tetragonal Au3BaGe (space group P4/nmm), neutral Au vacancy, site 4e at 0 0 0.5, Au-rich; r²SCAN; defect formation energy without geometry optimisation: 0.52 eV
monoclinic SrTiP2O8 (space group C2/c), neutral Ti vacancy, Ti-rich; r²SCAN; defect formation energy without geometry optimisation: 18.09 eV; ΔM_tot: 2 Bohr magnetons
tetragonal Zn12Ag3Ti (space group P4/mmm), neutral Ag vacancy, site 1b at 0 0 0.5, Ag-rich; r²SCAN; defect formation energy without geometry optimisation: 0.43 eV; ΔM_tot: 0.0 Bohr magnetons
YMgZn (space group P-62m), neutral Mg vacancy, Mg-rich; r²SCAN (remark: ends as Zn on Mg's site beside a vacancy of Zn); defect formation energy without geometry optimisation: 1.83 eV